{"formula": "monoclinic Ni3CoMg4Si4", "sg": "No. 6", "xc": "the RPA on formation and cohesion (on PBEsol's orbitals)", "remark": "from ferromagnetic hcp Co", "energy of formation from the elements within the RPA [eV/atom]": -0.39}
{"formula": "GaS (gallium monosulfide)", "case": "2D sheet", "xc": "PBE", "min. optical phonon freq. at Γ (imag. as negative) [cm⁻¹]": 68.40}
{"formula": "monoclinic Pd3BrCl5", "sg": "No. 8", "xc": "r2SCAN+rVV10", "calculated density [g/cc]": 4.50, "energy relative to the most stable decomposition products [meV/atom]": 41, "cohesive energy Ec [eV/atom]": 2.99}
{"formula": "KTaMoO6", "sg": "Cmm2", "case": "gap: G0W0, wavelength: 285, thickness: 500", "xc": "r2SCAN with independent particles and G0W0's gap, where absorption reaches 1 per μm", "remark": "0.87 eV above the gap", "optical absorption edge taken at α = 1 μm⁻¹ [eV]": 3.94}
{"formula": "monoclinic NF8Br", "sg": "No. 8", "xc": "r2SCAN+D4", "calculated density [g/cc]": 2.84, "energy relative to the most stable decomposition products [meV/atom]": 7}
{"formula": "2H-zinc monosulfide", "case": "+1.6% uniaxial deformation along [0001]", "xc": "Stillinger-Weber (force field)", "energy difference ΔE with respect to the unstrained lattice [meV/atom]": 0.954, "uniaxial stress σ (positive in tension) [GPa]": 0.979}
{"formula": "hexagonal MnLiB4", "sg": "No. 191", "xc": "PBE", "calculated density [g/cc]": 3.49, "energy relative to the most stable decomposition products [meV/atom]": 110, "cohesive energy Ec [eV/atom]": 5.30, "D(EF) [per eV per atom]": 0.21}
{"formula": "tetragonal Al4Ni2Co", "sg": "No. 123", "xc": "r²SCAN", "calculated density [g/cc]": 5.16, "cohesive energy Ec [eV/atom]": 4.62, "D(EF) [per eV per atom]": 0.309}